Simulation summary

Nb₂N₂SO (space group #2) by DFT (r2SCAN) => unit cell volume (12 atoms) 147.4 Å³
Cr₄AgZnTe₈ (space group #216) by hybrid DFT (HSE06) => cell volume V 1505 Å³, number of atoms in the cell 56, volume per atom 26.87 Å³
HfCrP (space group #189) by hybrid DFT (HSE06) => unit cell volume (9 atoms) 126.7 Å³, volume per atom 14.07 Å³
KAu₂Br₃ (space group #63) by PET-OMAD-S (machine-learned potential) => conventional cell volume 817.1 Å³, number of atoms in the cell 24, volume per atom 34.05 Å³
rocksalt calcium selenide (space group #225) by DFT (PBEsol) => cell volume V (8 atoms) 202.9 Å³, volume per atom 25.36 Å³
Al₂SSe₂ (space group #109) by hybrid DFT (HSE06) => unit-cell volume (Z = 4) 547.9 Å³
La₂Pd₆Si (space group #225) by DFT (r2SCAN) => unit cell volume (36 atoms) 678.6 Å³
Zn₂OS (space group #92) by r²SCAN+rVV10 => cell volume V (16 atoms) 251.5 Å³, volume per atom 15.72 Å³
Ta₂V₃Mo (space group #166) by DFT (r2SCAN) => volume of the unit cell (hexagonal axes, Z = 3) 277.6 Å³
InGa₂AlAs₄ (space group #8) by DFT (LDA) => unit cell volume 376.0 Å³, number of atoms in the cell 16
HfTiGe2 (space group Amm2) by DFT (PBEsol) => unit cell volume 135.8 Å³, number of formula units Z 2, volume per atom 16.97 Å³
CaAuGa (space group #62) by DFT (r2SCAN) => unit cell volume 254.4 Å³, number of formula units Z 4
SrMg₂As₂ (space group #164) by DFT (r2SCAN) => volume of the unit cell 125.1 Å³, number of formula units Z 1
rocksalt zirconium monophosphide by DFT (PBEsol) => unit cell volume 143.3 Å³, number of atoms in the cell 8
La₂ZnGa₁₀ (space group #139) by DFT (r2SCAN) => unit cell volume (26 atoms) 515.1 Å³
La₂CdAs₄ (space group #4) by DFT (r2SCAN) => conventional cell volume (14 atoms) 361.9 Å³, volume per atom 25.85 Å³
niobium dioxide (space group #194) by optB88-vdW => cell volume 74.45 Å³, number of atoms in the cell 6, volume per atom 12.41 Å³
BaTaPO₂ (space group #123) by DFT (r2SCAN) => conventional cell volume 86.02 Å³, number of atoms in the cell 5
Hg₅S₃Se₂ (space group #119) by DFT (LDA) => unit cell volume 521.8 Å³, number of formula units Z 2
ScPt₅Si (space group #123) by DFT (r2SCAN) => conventional cell volume 109.5 Å³, number of formula units Z 1
zinc germanate (space group #74) by r²SCAN+rVV10 => cell volume (28 atoms) 289.6 Å³
Si8C7Ge (space group Pm) by PET-OMAD-S (machine-learned potential) => unit cell volume 182.1 Å³, number of atoms in the cell 16
Mg₄AsSe₂Cl (space group #139) by DFT (r2SCAN) => cell volume (Z = 2) 331.4 Å³
D022 NbPd₃ by DFT (PBE) => unit cell volume 124.6 Å³, number of atoms in the cell 8
Pd3Ag2Au3 (space group I-4m2) by DFT (r2SCAN) => volume of the conventional unit cell (Z = 2) 262.6 Å³
Cs₂LiAgBrCl₃ (space group #25) by DFT (r2SCAN) => volume of the conventional unit cell (Z = 1) 252.5 Å³, volume per atom 31.56 Å³
Zn₃STe₂ (space group #156) by DFT (PBEsol) => conventional cell volume (Z = 2) 299.9 Å³
NaTaO₂ (space group #194) by DFT (r2SCAN) => volume of the unit cell 86.40 Å³, number of atoms in the cell 8, volume per atom 10.80 Å³
Sc₅SiSeS₃ (space group #8) by hybrid DFT (HSE06) => cell volume V 372.8 Å³, number of formula units Z 2
Sc₃BO₆ (space group #36) by DFT (r2SCAN) => cell volume 403.2 Å³, number of formula units Z 4
MnCu₅ (space group #10) by DFT (PBE) => unit-cell volume (Z = 1) 74.06 Å³
In₂(BF₄)F (space group #2) by DFT (r2SCAN) => unit-cell volume 283.8 Å³, number of formula units Z 2